Calculated properties

formula & space group & system & method & ω at 50% κ_ph accumulation [cm⁻¹] & ω at 90% κ_ph accumulation [cm⁻¹] \\
\hline
Ga1 In1 O6 W1 & P-31c & evaluated at temperature T = 600 K & r²SCAN & 56 & 178 \\
S2 Se1 Sr6 Te3 & C2/m & evaluated at temperature T = 600 K & r²SCAN+rVV10 & 44 & 97 \\
manganese(IV) carbonate (Mn(CO3)2) & P2_1/c & evaluated at temperature T = 600 K & r²SCAN+U & 83 & 249 \\
zirconium trisulfide (ZrS3) & P2_1/m & evaluated at temperature T = 300 K & r²SCAN+rVV10 & 65 & 153 \\
mu-Mo6Co7 & - & evaluated at temperature T = 600 K & r²SCAN & 87 & 204 \\
Bi1 Sb3 Te6 & R3m & evaluated at temperature T = 300 K & r²SCAN+rVV10 & 27 & 94 \\
Ga1 La1 O6 Te1 & P-31c & evaluated at temperature T = 300 K & r²SCAN & 64 & 189 \\
beryllium diphosphide (BeP2) & P2_1/c & evaluated at temperature T = 600 K & r²SCAN & 92 & 181 \\
Cs3Fe2Br9 & P63/mmc & at 300 K & r²SCAN+U+rVV10 & 21 & 52 \\
Co7 W1 & P-6m2 & evaluated at temperature T = 600 K & r²SCAN & 89 & 209 \\
AgGe2AsSe6 & C2/c & at 300 K & r²SCAN+rVV10 & 32 & 164 \\
La5 O12 Y3 & I2_12_12_1 & evaluated at temperature T = 300 K & r²SCAN & 42 & 97 \\
Er2O2S & P-3m1 & at 300 K & r²SCAN & 70 & 148 \\
Au2 Ca1 O16 S4 & C2/m & evaluated at temperature T = 300 K & r²SCAN & 50 & 335 \\
Ge1 Lu2 O5 & P2_1/c & evaluated at temperature T = 300 K & r²SCAN & 42 & 129 \\
Ba1 La2 Se4 & Pnma & evaluated at temperature T = 300 K & r²SCAN+rVV10 & 40 & 99 \\
Ca2GeO4 & P21/c & at 300 K & r²SCAN & 67 & 282 \\
barium hexathiohypodiphosphate (Ba2P2S6) & P2_1/c & evaluated at temperature T = 600 K & r²SCAN+rVV10 & 28 & 66 \\
CaMnP2O7 & P-1 & at 600 K & r²SCAN+U & 74 & 549 \\
half-Heusler LuPtSb & F-43m & at 300 K & r²SCAN & 56 & 126 \\
O4 Ta1 V1 & P2_1/c & evaluated at temperature T = 600 K & r²SCAN+U & 88 & 261 \\
L12 TiPd3 & Pm-3m & at 300 K & r²SCAN & 100 & 170 \\
L10 NiPt & P4/mmm & at 600 K & r²SCAN & 79 & 148 \\
Cu3 S3 Se1 V1 & R3m & evaluated at temperature T = 600 K & r²SCAN & 41 & 71 \\